Simulation summary

| Compound | Symmetry | System | Functional | Result |
|---|---|---|---|---|
| Ge1 Te6 Ti1 | C2/m, no. 12 | at 300 K | r2SCAN+rVV10 | frequency at 50% cumulative lattice thermal conductivity 34 cm⁻¹; frequency at 90% cumulative lattice thermal conductivity 87 cm⁻¹ |
| Ru1 Si1 V6 | Pm-3, no. 200 | - | r²SCAN | shear modulus 99.8 GPa; Young modulus 260 GPa; Poisson ratio (ν) 0.30; D$_{calc}$ 6.91 g/cm³; bulk modulus of elasticity 223 GPa; universal elastic anisotropy index 0.11 |
| LiNbO2 | P63/mmc | (0001) surface | band alignment in G0W0 (on r2SCAN's bands) | IP (G0W0, most stable surface) 2.01 eV; E$_{vac}$ − E$_{CBM}$ (G_0W_0) -0.45 eV |
| Al3 Pt2 | P-3m1, no. 164 | - | BLYP | mean atomic volume 16.9 Å^3/atom |
| Bi2 Ca2 Mg1 | P2$_{1}$/c, no. 14 | - | r2SCAN+rVV10 | ⟨q$_{Bader}$⟩(Ca) 1.40 e; ⟨q$_{Bader}$⟩(Mg) 1.48 e; ⟨q$_{Bader}$⟩(Bi) -2.14 e |
| Sc$_{0.7}$Ti$_{2.3}$InN | Pm-3m, no. 221 | random solid solution | r²SCAN | E$_{f}$ -1.02 eV per atom |
| Bi2 Ga1 O5 | C2/c, no. 15 | - | r²SCAN | B$_{0}$ 87 GPa |
| Ca1 O14 P4 V2 | P-1, no. 2 | - | r2SCAN+U shifted to the HSE06 gap | refractive index in the long-wavelength limit 1.69; high-frequency dielectric constant 2.87; RI at 589 nm 1.72; zero-frequency electronic birefringence Δn(0) 0.073; Δn at 589 nm 0.083; reciprocal dispersive power 38 |